First-principles data

D024 Pt3Ti, point defect Ir_Pt (site 2 of 2), substitution level 1/24 by HSE06 hybrid DFT → density of states within about 0.4 eV of the Fermi energy 0.287 states/eV per atom
Sb2U (P4/nmm), uniaxial strain ε = +1.5% along [100] by vdW-DF-cx+SOC → density of states within about 0.4 eV of the Fermi energy 1.706 states/eV per atom
Bi2Sb3TeY6 (P-1) by DFT (PBEsol) → density of states within about 0.4 eV of the Fermi energy 0.234 states/eV per atom
HfIr2Sc (P42/mmc) by r2SCAN meta-GGA (remark: doubtful: the cells may differ in a second way, such as a distortion that only some of them made, so their differences needn't come from the stated change) → density of states within about 0.4 eV of the Fermi energy 0.664 states/eV per atom
ordered Sr0.5Ca0.5RuSi0.25Ge0.75 (I4mm), +2.4% biaxial strain parallel to (001) by r2SCAN meta-GGA → density of states within about 0.4 eV of the Fermi energy 0.358 states/eV per atom, strain-induced change in total energy 13.26 meV atom⁻¹, average in-plane stress (tensile positive) 4.073 GPa
Ba2O5V2 (P4/mmm) by HSE06 hybrid DFT → density of states within about 0.4 eV of the Fermi energy 0.383 states/eV per atom
Rh2Cd3AuZn6 (I4mm) by DFT (PBEsol) → density of states within about 0.4 eV of the Fermi energy 0.310 states/eV per atom, frequency of the highest optical mode at Γ in the computed cell 232.8 cm-1
AgPt3 (Cmmm) by BEEF-vdW → density of states within about 0.4 eV of the Fermi energy 0.944 states/eV per atom
Ga6HfV6 (Immm), point defect Hf_V (q = 0) (site 2 of 2), 26-atom host supercell by HSE06 hybrid DFT → density of states within about 0.4 eV of the Fermi energy 0.602 states/eV per atom
AlC2SbZr4 (P-6m2), point defect V_Sb (q = 0), 32-atom host supercell by HSE06 hybrid DFT → density of states within about 0.4 eV of the Fermi energy 0.369 states/eV per atom
ordered PtSe0.25S1.25Te0.5 (P1) by optB86b-vdW → density of states within about 0.4 eV of the Fermi energy 0.252 states/eV per atom
CoPtSi4 (P4/mmm) by SOGGA (remark: doubtful) → density of states within about 0.4 eV of the Fermi energy 0.250 states/eV per atom
AlGe7Zr4 (C2), point defect V_Al (q = 0), 48-atom host supercell by HSE06 hybrid DFT → density of states within about 0.4 eV of the Fermi energy 0.239 states/eV per atom
Ba6Cr3O14 (P3) by DFT (PBEsol) → density of states within about 0.4 eV of the Fermi energy 0.428 states/eV per atom, degree of spin polarisation around E_F 79.93 %, maximum atom-resolved spin moment 1.010 Bohr magnetons
AuLuSi (P-6m2), point defect In_Si, substitution level 1/8 by DFT (PBEsol) → density of states within about 0.4 eV of the Fermi energy 0.218 states/eV per atom
ordered ReSnS3.5Se0.5 (P3m1) by rVV10 → density of states within about 0.4 eV of the Fermi energy 0.502 states/eV per atom, degree of spin polarisation around E_F 25.61 %, Hill shear modulus 20.91 GPa, Hill-averaged Young's modulus 53.96 GPa, elastic constant C11 116.0 GPa, elastic constant C12 51.79 GPa